We ran r²SCAN on Cs4 Li1 O12 Pu3 in #42 and found that its cell volume (Z = 4) is 1394 Å³.
When Ag1 C1 N1 O1 in #160 is calculated with GGA-PBEsol, the conventional cell volume (hexagonal axes) is 177.1 Å³, the number of atoms in the cell is 12 and the volume per atom is 14.76 Å³.
We ran r²SCAN on Bi(TeO3)F in P21/m and found that its cell volume is 224.0 Å³ and its number of atoms in the cell is 12.
When Al4 Ir3 Os1 in #166 is calculated with r²SCAN, the unit-cell volume (hexagonal axes) is 320.9 Å³, the number of formula units Z is 3 and the volume per atom is 13.37 Å³.
When ZrTi2NbN4 in R3m is calculated with GGA-PBEsol, the unit-cell volume (hexagonal axes, 24 atoms) is 245.2 Å³ and the volume per atom is 10.21 Å³.
When Ca2 Cd1 O3 in #164 is calculated with MACE-MPA-0 (machine-learned potential), the cell volume V is 83.42 Å³ and the number of formula units Z is 1.
We ran HSE06 on Cs2 O3 Ti1 in #63 and found that its conventional cell volume (24 atoms) is 477.6 Å³.
When Fe2 Ga1 Ir4 Pd2 Ti4 Zn3 in #42 is calculated with r²SCAN, the unit cell volume (64 atoms) is 880.0 Å³.
When In1 Pt5 in #189 is calculated with HSE06, the cell volume is 95.26 Å³, the number of atoms in the cell is 6 and the volume per atom is 15.88 Å³.
We ran r²SCAN+rVV10 on Hf4 Sc1 in #87 and found that its conventional cell volume is 223.7 Å³ and its number of formula units Z is 2.
We ran r²SCAN on Ce5B2N6 in C2/m and found that its unit cell volume is 368.4 Å³ and its number of formula units Z is 2.
When Ta1 W3 in #123 is calculated with OFR2, the unit cell volume is 64.61 Å³ and the number of formula units Z is 1.